Calculated properties

compound; symmetry; functional; result
Cs3NaMo2S8; P-3m1; r2SCAN+rVV10 shifted to the HSE06 gap; "ordinary refractive index at 589 nm 2.57; index of refraction for c-polarized light (589 nm) 2.59"
Rb2LiNbS4; Fddd; r2SCAN+rVV10 shifted to the HSE06 gap; "refractive index for 589 nm light polarised parallel to the a-axis 2.26; index of refraction for b-polarized light (589 nm) 2.20; index of refraction for c-polarized light (589 nm) 2.15"
TlIO4; I41/a; r2SCAN shifted to the HSE06 gap; "ordinary refractive index at 589 nm 2.09; index of refraction for c-polarized light (589 nm) 2.11"
Ca3Fe2Si4O14; C2/c; r2SCAN+U shifted to the HSE06 gap; "refractive index at 589 nm in a direction 22° from the a axis 1.78; index of refraction for b-polarized light (589 nm) 1.80; principal index of refraction at λ = 589 nm with vibration direction 11° from c 1.87"
Ra2PoO; P4/nmm; r2SCAN+rVV10 shifted to the HSE06 gap; "ordinary refractive index at 589 nm 2.55; index of refraction for c-polarized light (589 nm) 2.43"
Tl2MnTe2; Ibam; r2SCAN+rVV10 shifted to the HSE06 gap; "refractive index for 589 nm light polarised parallel to the a-axis 4.08; index of refraction for b-polarized light (589 nm) 4.69; index of refraction for c-polarized light (589 nm) 4.26"
KLiSr2Cl6; R3; r2SCAN+rVV10 shifted to the HSE06 gap; "ordinary refractive index at 589 nm 1.64; index of refraction for c-polarized light (589 nm) 1.63"
Cs3MnO3; P-1; r2SCAN shifted to the HSE06 gap; "RI at 589 nm (vibration direction 40° from b) 1.83; refractive index at 589 nm in a direction 22° from the a axis 1.94; principal index of refraction at λ = 589 nm with vibration direction 48° from c 1.97"